La6Ag5 [Immm] | r2SCAN meta-GGA | bandwidth of hyperbolic dispersion: 0.00 eV | absorptive part ε_2 of the interband dielectric function averaged from 800 to 2500 nm: 27